| crystal | space group | system | functional | remark | result |
|---|---|---|---|---|---|
| Pr6RuBr10 | P-1 | - | r2SCAN+rVV10 | - | electric field gradient Vzz at Ru -18.9 ×10²¹ V/m²; η of the EFG at Ru 0.16; magnitude of CQ(Ru) 210 MHz; position of the highest-frequency peak in the ruthenium NQR spectrum 62.6 MHz |
| Nd2TeO6 | P212121 | - | r2SCAN meta-GGA | - | electron DOS mass mde 0.60 m_0; Nc at 300 K 1.2e+19 per cm³; energy separation between the two lowest conduction bands 0.42 eV; hole effective mass 14 m_0; m*_DOS,h 16 m_0; Nv at 300 K 1.6e+21 per cm³ |
| stannite Cu2CdGeSe4 | I-42m | F substitutional on Se (F_{Se}) | HSE06 hybrid DFT | - | charge-state transition level (+/0) referenced to the VBM 0.85 eV; donor ionization energy (+/0) 0.00 eV |
| Hf2ON2 | P1 | Si substitutional on N (Si_{N}), 1a position with (x, y, z) = (0.74, 0.49, 0.95) | r2SCAN with HSE06 band edges | further charges may be stable | charge-state transition level (3+/+) referenced to the VBM 1.57 eV; charge-state transition level (3+/+) under the CBM 1.59 eV; charge-state transition level (+/0) referenced to the VBM 2.78 eV; donor ionization energy (+/0) 0.38 eV; acceptor ionization energy (0/-) 2.97 eV; charge-state transition level (0/-) under the CBM 0.19 eV |
| AlS | Imm2 | - | HSE06 hybrid DFT | - | calculated minimum direct band gap 3.03 eV; calculated E_gap with SO coupling 2.22 eV |
| K2CuVSe4 | Fddd | - | r2SCAN+rVV10 | - | 3p orbital population per K atom (occupied states) 6.0; DOS-weighted average of E − E_VBM over occupied K 3p states -13.72 eV; 3d orbital population per Cu atom (occupied states) 9.6; DOS-weighted average of E − E_VBM over occupied Cu 3d states -2.23 eV; 3d orbital population per V atom (occupied states) 3.8; DOS-weighted average of E − E_VBM over occupied V 3d states -2.36 eV |
| La2AgGa2 | C2/m | - | r2SCAN meta-GGA | - | spectral reflectance R(λ) at 450 nm 52 %; spectral reflectance R(λ) at 550 nm 54 %; spectral reflectance R(λ) at 633 nm 54 %; spectral reflectance R(λ) at 650 nm 54 % |
| Ga5Al2P3Sb4 | R3m | +2% biaxial strain in the (0001) plane | DFT (PBEsol) | - | average volume per atom 25.7 A^3/atom |
| BaSrPt2Ge6 | Amm2 | -1.5% [001] uniaxial strain, lateral dimensions fixed | PET-MAD-S 1.6 (machine-learned potential) | - | softest optical mode frequency at q = 0 (negative if unstable) 68.64 cm-1 |
| HfZr3Mo8 | R3m | - | r2SCAN meta-GGA | - | nearest-neighbour spacing d(Mo–Mo) 2.68 Å; Zr–Mo nearest-neighbor distance 3.13 Å; Hf–Mo nearest-neighbor distance 3.14 Å |
| NaCa3RuO6 | R-3c | temperature: 300 | Boltzmann equation in the hybrid HSE06 | - | phonon ⟨Γ/ω⟩ at 300 K (HSE06, BTE) 2.30 %; relative weight of the Wigner coherence term in κ_lat at 300 K (BTE with the HSE06 hybrid functional) 12.00 % |
| Ca | - | (0001) film, about 13 Å thick | DFT (PBEsol) | - | WF 3.10 eV |
| FrEuF3 | Pm-3m | - | HSE06 hybrid DFT | - | calculated minimum direct band gap 1.55 eV |
| In9Sn2Bi | P4/mmm | neutral C in an interstitial position (C_{i}), supercell of 24 atoms | DFT-LDA | - | N(E) within ~0.4 eV of EF 0.477 states/eV per atom |
| C2/m Al2O3(100) on F-43m CdS(110), fit 2 | - | - | r2SCAN+rVV10 | - | work of separation W_sep 0.334 J m⁻²; d_min (film–substrate) 2.63 Å; interface dipole Δ -0.247 eV |
| SrTa2O6 | C2/m | holes in the valence band | r2SCAN with spin–orbit coupling | - | peak relaxation-time-normalized power factor at 300 K 22 ×10¹⁰ W/(m K² s); peak relaxation-time-normalized power factor at 600 K 35 ×10¹⁰ W/(m K² s); peak relaxation-time-normalized power factor at 900 K 38 ×10¹⁰ W/(m K² s) |